Calculated properties

Pt4Ni3PdSi4 (I-42m, #121) / WC (remark: doubtful: it includes the strain energy of another functional's geometry) / enthalpy of mixing ΔH_mix from the P4/nmm end members PtNiSi and PtPdSi: 13.72 meV/atom